Sr6Pd5O15 in C2 | DFT (r2SCAN) | dE_g/dP: -0.2 meV/GPa | calculated band-gap deformation potential dE_g/d ln V: 0.02 eV | calculated dE_g^dir/d ln V: 0.03 eV | bulk modulus (K): 96.6 GPa
ScSbSe₃ in P2₁/m | r2SCAN+rVV10 | dE_g/dP: -66.5 meV/GPa | calculated band-gap deformation potential dE_g/d ln V: 2.02 eV | calculated dE_g^dir/d ln V: 2.70 eV | bulk modulus (K): 30.4 GPa
SrFeC₂O₆ in P1̄ | r2SCAN+U | dE_g/dP: -24.6 meV/GPa | calculated band-gap deformation potential dE_g/d ln V: 2.08 eV | calculated dE_g^dir/d ln V: 2.08 eV | d(log moment)/d(log volume): 0.02 | bulk modulus (K): 84.3 GPa
C₅H₁₀Ag₂N₄S₂ in P2/c | r2SCAN+rVV10 | dE_g/dP: 126 meV/GPa | calculated band-gap deformation potential dE_g/d ln V: -1.93 eV | calculated dE_g^dir/d ln V: -0.24 eV | bulk modulus (K): 15.3 GPa
Tl6SI4 in P4/mnc | r2SCAN+rVV10 | dE_g/dP: -186 meV/GPa | calculated band-gap deformation potential dE_g/d ln V: 2.94 eV | calculated dE_g^dir/d ln V: 2.94 eV | bulk modulus (K): 15.8 GPa
Lu₂BaSi₃O₁₀ in P2₁/m | DFT (r2SCAN) | dE_g/dP: 49.0 meV/GPa | calculated band-gap deformation potential dE_g/d ln V: -5.24 eV | calculated dE_g^dir/d ln V: -5.24 eV | bulk modulus (K): 107 GPa
BaBiO2(NO3) in Cm | DFT (r2SCAN) | dE_g/dP: -92.9 meV/GPa | calculated band-gap deformation potential dE_g/d ln V: 3.48 eV | calculated dE_g^dir/d ln V: 3.32 eV | bulk modulus (K): 37.5 GPa
Sm(SeO3)Cl in Pnma | DFT (r2SCAN) (remark: 4f levels left out) | dE_g/dP: -52.8 meV/GPa | calculated band-gap deformation potential dE_g/d ln V: 1.56 eV | bulk modulus (K): 29.5 GPa
RbFe(HPO3)2 in P63mc | r2SCAN+U | dE_g/dP: 35.0 meV/GPa | calculated band-gap deformation potential dE_g/d ln V: -1.30 eV | calculated dE_g^dir/d ln V: -1.30 eV | d(log moment)/d(log volume): 0.00 | bulk modulus (K): 37.3 GPa
La2Pd2O7 in Fd-3m | DFT (r2SCAN) | dE_g/dP: 8.2 meV/GPa | calculated band-gap deformation potential dE_g/d ln V: -1.45 eV | calculated dE_g^dir/d ln V: -2.15 eV | bulk modulus (K): 178 GPa
TiNbO₄ (titanium niobium oxide) in P2₁/c | r2SCAN+U | dE_g/dP: -22.2 meV/GPa | calculated band-gap deformation potential dE_g/d ln V: 4.73 eV | calculated dE_g^dir/d ln V: 3.63 eV | d(log moment)/d(log volume): 0.71 | bulk modulus (K): 213 GPa
NaSr4B3N6 in Im-3m | DFT (r2SCAN) | dE_g/dP: 36.9 meV/GPa | calculated band-gap deformation potential dE_g/d ln V: -2.91 eV | calculated dE_g^dir/d ln V: -4.64 eV | bulk modulus (K): 79.1 GPa
Cu2ZnSiSe4 in I-4 | DFT (r2SCAN) | dE_g/dP: 67.0 meV/GPa | calculated band-gap deformation potential dE_g/d ln V: -4.78 eV | calculated dE_g^dir/d ln V: -4.78 eV | bulk modulus (K): 71.3 GPa
FrCoCl₃ (francium cobalt chloride) in P6₃/mmc | r2SCAN+U+rVV10 | dE_g/dP: -70.0 meV/GPa | calculated band-gap deformation potential dE_g/d ln V: 1.50 eV | calculated dE_g^dir/d ln V: 1.14 eV | d(log moment)/d(log volume): 0.04 | bulk modulus (K): 21.4 GPa
C₁₂H₈N₄O₁₄Pr₂ in C2/c | r2SCAN+rVV10 (remark: 4f levels left out) | dE_g/dP: -130 meV/GPa | calculated band-gap deformation potential dE_g/d ln V: 3.10 eV | calculated dE_g^dir/d ln V: 3.10 eV | bulk modulus (K): 23.8 GPa
C₁₄H₁₀CdN₆S₂ in P1̄ | r2SCAN+rVV10 | dE_g/dP: -220 meV/GPa | calculated band-gap deformation potential dE_g/d ln V: 2.91 eV | calculated dE_g^dir/d ln V: 1.95 eV | bulk modulus (K): 13.2 GPa
Na₂SrV₄O₁₂ (sodium strontium vanadium oxide) in P4/nbm | DFT (r2SCAN) | dE_g/dP: -11.4 meV/GPa | calculated band-gap deformation potential dE_g/d ln V: 0.50 eV | calculated dE_g^dir/d ln V: 0.55 eV | bulk modulus (K): 44.1 GPa
La4SeS5 in Immm | r2SCAN+rVV10 | dE_g/dP: -24.6 meV/GPa | calculated band-gap deformation potential dE_g/d ln V: 1.62 eV | calculated dE_g^dir/d ln V: 1.60 eV | bulk modulus (K): 65.8 GPa
MFM-300(Sc) (C₁₆H₈O₁₀Sc₂) | r2SCAN+rVV10 | dE_g/dP: 25.3 meV/GPa | calculated band-gap deformation potential dE_g/d ln V: -0.93 eV | calculated dE_g^dir/d ln V: -0.97 eV | bulk modulus (K): 36.9 GPa
CdPbSrO₂Br₂ in Cm | DFT (r2SCAN) | dE_g/dP: -7.5 meV/GPa | calculated band-gap deformation potential dE_g/d ln V: 0.29 eV | calculated dE_g^dir/d ln V: 0.00 eV | bulk modulus (K): 38.5 GPa
PtSnSe4 in P2/m | r2SCAN+rVV10 | dE_g/dP: -247 meV/GPa | calculated band-gap deformation potential dE_g/d ln V: 6.67 eV | calculated dE_g^dir/d ln V: 7.44 eV | bulk modulus (K): 27.0 GPa
FrP₃O₈ in P3̄ | DFT (r2SCAN) | dE_g/dP: 117 meV/GPa | calculated band-gap deformation potential dE_g/d ln V: -5.70 eV | calculated dE_g^dir/d ln V: -6.52 eV | bulk modulus (K): 48.6 GPa
Ca4ZrN4 in P-1 | DFT (r2SCAN) | dE_g/dP: 23.4 meV/GPa | calculated band-gap deformation potential dE_g/d ln V: -2.16 eV | calculated dE_g^dir/d ln V: -1.55 eV | bulk modulus (K): 92.5 GPa
HgCdSe2 in P-4m2 | r2SCAN+rVV10 | dE_g/dP: 31.8 meV/GPa | calculated band-gap deformation potential dE_g/d ln V: -1.71 eV | calculated dE_g^dir/d ln V: -1.71 eV | bulk modulus (K): 53.7 GPa